Calculated properties

According to PET-OMat-S (machine-learned potential), trigonal Cu$_2$LaNi$_2$Y (space group P-3m1) has an elastic constant C44 of 22.77 GPa, a Poisson's ratio (Hill average) of 0.392, a longitudinal speed of sound in a polycrystal of 3.924 km/s, a transverse speed of sound in a polycrystal of 1.657 km/s and an elastic Debye temperature of 209.6 K.
According to MEAM (force field), tetragonal Co$_5$Cr (space group P4/mmm) has an elastic constant C44 of 76.49 GPa, a Poisson's ratio (Hill average) of 0.337, a longitudinal speed of sound in a polycrystal of 5.809 km/s, a transverse speed of sound in a polycrystal of 2.881 km/s and an elastic Debye temperature of 430.9 K.
At the PET-OMAD-S (machine-learned potential) level, tetragonal Ba$_4$LiMg$_3$ (space group P4/mmm) shows an elastic constant C44 of 12.55 GPa and a Poisson's ratio (Hill average) of 0.243.
At the PET-OMat-S (machine-learned potential) level, hexagonal BO$_3$SbSr$_3$ (space group P6$_3$/mmc) shows an elastic constant C44 of 28.21 GPa, a Poisson's ratio (Hill average) of 0.240, a longitudinal speed of sound in a polycrystal of 4.758 km/s, a transverse speed of sound in a polycrystal of 2.783 km/s and an elastic Debye temperature of 329.6 K.
According to PET-MAD-S 1.6 (machine-learned potential), tetragonal AlBaCdGa$_2$ (space group I-4m2) has an elastic constant C44 of 46.99 GPa, a Poisson's ratio (Hill average) of 0.215, a longitudinal speed of sound in a polycrystal of 4.066 km/s, a transverse speed of sound in a polycrystal of 2.450 km/s and an elastic Debye temperature of 280.9 K.
According to PET-OMat-S (machine-learned potential), Rh4IrAl5 (space group P4/mmm) has an elastic constant C44 of 110.7 GPa, a Poisson's ratio (Hill average) of 0.291, a longitudinal speed of sound in a polycrystal of 5.979 km/s, a transverse speed of sound in a polycrystal of 3.247 km/s and an elastic Debye temperature of 452.4 K.
At the PET-MAD-S 1.6 (machine-learned potential) level, tetragonal Cl$_4$CuGa (space group I-4) shows an elastic constant C44 of 12.95 GPa, a Poisson's ratio (Hill average) of 0.237, a longitudinal speed of sound in a polycrystal of 2.616 km/s, a transverse speed of sound in a polycrystal of 1.536 km/s and an elastic Debye temperature of 173.5 K.
According to PET-MAD-S 1.6 (machine-learned potential), trigonal Al$_3$As$_2$Sb (space group P3m1) has an elastic constant C44 of 29.19 GPa, a Poisson's ratio (Hill average) of 0.265, a Vickers hardness (empirical estimate) of 5.256 GPa, a longitudinal speed of sound in a polycrystal of 5.283 km/s, a transverse speed of sound in a polycrystal of 2.989 km/s and an elastic Debye temperature of 338.3 K.
At the PET-OMat-S+D3(BJ) (machine-learned potential) level, rhombohedral Cd$_6$MgSeTe$_6$ (space group R3m) shows an elastic constant C44 of 10.39 GPa, a Poisson's ratio (Hill average) of 0.363, a longitudinal speed of sound in a polycrystal of 3.199 km/s, a transverse speed of sound in a polycrystal of 1.485 km/s and an elastic Debye temperature of 154.6 K.
According to MACE-MPA-0+D3(BJ) (machine-learned potential), rhombohedral Cu$_3$NbSeTe$_3$ (space group R3m) has an elastic constant C44 of 21.80 GPa, a Poisson's ratio (Hill average) of 0.217, a longitudinal speed of sound in a polycrystal of 3.186 km/s, a transverse speed of sound in a polycrystal of 1.915 km/s and an elastic Debye temperature of 217.6 K.
According to EAM (force field), Ni3AgCu2 (space group P3m1) has an elastic constant C44 of 32.52 GPa, a Poisson's ratio (Hill average) of 0.354, a longitudinal speed of sound in a polycrystal of 4.405 km/s, a transverse speed of sound in a polycrystal of 2.095 km/s and an elastic Debye temperature of 302.0 K.
According to GFN1-xTB (tight binding), Nb8Cu (space group I4/mmm) has an elastic constant C44 of 42.25 GPa, a Poisson's ratio (Hill average) of 0.371, a longitudinal speed of sound in a polycrystal of 3.949 km/s, a transverse speed of sound in a polycrystal of 1.790 km/s and an elastic Debye temperature of 227.4 K.